Calculated properties

NiCuAl$_{2}$Si$_{2}$ (#115), pair: Cu Ni
functional: a learned potential
lowest two-atom swap energy from a machine-learned potential: 0.04 eV
relative energy of the lowest alternative ordering in a small cell (MLIP): -1 meV per atom